DFT results

Mg6Bi3Sb in Cm | PBE | V/N: 28.0 Å3/atom
hexagonal Y₃Sc₃RuTe₂ in P6̄2m, #189 | r2SCAN | maximum magnetic moment on an individual atom: 0.13 μ_B | saturation magnetization: 0.04 T | modulus of the electron spin polarization P(EF): 10 % | energetic preference for ferromagnetism over the lowest-lying alternative ordering: 6 meV per magnetic atom
monoclinic Lu₂Te₄O₁₁ in C2/c, #15 | r²SCAN+rVV10 | largest Brillouin scattering figure of merit n⁷p²/ρv: 660.7 10⁻⁹ m² s/kg | pressure coefficient of the mean refractive index: 13.43 10⁻³ per GPa | maximum stress-optic coefficient: 12.01 per TPa | maximum acousto-optical figure of merit n⁶p²/(ρv³) for longitudinal sound waves: 27.3 10⁻¹⁵ s³/kg
sudburyite (PdSb) in P63/mmc | PBEsol (remark: doubtful) | mean density of states in a window of roughly ±0.2 eV centred on EF: 0.466 states/eV per atom | average electron speed at the Fermi level: 7.599 10⁵ m/s
rhombohedral Ir₃Te₅Se in R3, #146 | r2SCAN | theoretical density: 9.83 g/cc | energy above the convex hull of competing phases: 60 meV per atom | cohesive energy (E_coh): 4.22 eV atom⁻¹ | DOS(EF): 0.65 per eV per atom
cubic ZrPtGe in F4̄3m, #216 | PBEsol on HSE06 bands + SOC | orientation-averaged electron mobility at 300 K: 66.12 cm2/V·s | mean μe in the strained plane at 300 K: 66.12 cm2/V·s | electron mobility μ⊥ (perpendicular to the strained plane, T = 300 K): 66.12 cm2/V·s | direction-averaged hole drift mobility at 300 K: 181.5 cm2/V·s | in-plane averaged hole mobility μh (strained plane, T = 300 K): 181.5 cm2/V·s | hole mobility μ⊥ at 300 K (perpendicular to the strain plane): 181.5 cm2/V·s
AlIrTa2O8 in Imm2 | a learned potential, quasi-harmonic to first order, on a structure that the potential relaxed and DFT didn't | direction-averaged linear CTE at 300 K (MLIP): 3.5 ×10⁻⁶ K⁻¹ | MLIP-predicted mean CLTE, 300 K to 1000 K: 4.8 ×10⁻⁶ K⁻¹ | Grüneisen parameter γ at 300 K (MLIP): 0.94 | thermal pressure coefficient αK_T at 300 K (MLIP): 2.58 MPa/K | linear thermal expansion coefficient along the a axis at 300 K from a machine-learning potential: 2.6 ×10⁻⁶ K⁻¹ | linear thermal expansivity parallel to b at T = 300 K (machine-learned force field): 0.9 ×10⁻⁶ K⁻¹
hexagonal titanium dicarbide (TiC₂) in P6/mmm, #191 | PBE | mean density of states in a window of roughly ±0.2 eV centred on EF: 0.325 states/eV per atom | average electron speed at the Fermi level: 5.107 10⁵ m/s
tetragonal CaRu₂P₂ in I4/mmm, #139 | PBEsol | mean density of states in a window of roughly ±0.2 eV centred on EF: 0.286 states/eV per atom | direction-averaged ωp: 4.215 eV | ab-plane unscreened plasma frequency: 3.879 eV | Drude ħω_p (c-axis component): 4.817 eV | orientation-averaged ρλ product: 17.38 10⁻¹⁶ Ω m² | basal-plane ρλ: 20.37 10⁻¹⁶ Ω m²
Cs2TlAsBr6 in Fm-3m | r2SCAN | magnetization M: 0.00 μ_B/atom
orthorhombic antimony sulfide (Sb₂S₃) in Pnma, #62, two-dimensional structure, 2 layers | PBE+D3(BJ) | cleavage energy Ecl: 0.58 J m-2
tetragonal SrCo₂BeSi in I4mm, #107 | r2SCAN | theoretical density: 4.94 g/cc | energy above the convex hull of competing phases: 248 meV per atom | cohesive energy (E_coh): 4.09 eV atom⁻¹ | DOS(EF): 0.14 per eV per atom
NaAcTi2O6 in Amm2 | HSE06 | computed energy band gap: 3.62 eV
cubic ordered ZnTe₀.₇₅Se₀.₂₅ in P4̄3m, #215 | vdW-DF-cx | hole conductivity effective mass (directional harmonic mean): 0.189 m0 | Hill shear modulus: 23.73 GPa | VRH-averaged elastic modulus E: 62.40 GPa | highest Γ-point phonon frequency of the simulation cell: 209.1 cm^-1 | mixing enthalpy with respect to F4̄3m ZnSe and F4̄3m ZnTe: 15.51 meV per atom | ν (Hill average): 0.315
tetragonal Ti₂MoCN₂ in I4mm, #107 | PBE (remark: doubtful: it includes the strain energy of another functional's geometry) | ΔHf: -1.00 eV atom⁻¹
tetragonal PbCuSeF in P4/nmm, #129 | r²SCAN+rVV10 | theoretical density: 8.47 g/cc | energy above the convex hull of competing phases: 16 meV per atom | cohesive energy (E_coh): 3.89 eV atom⁻¹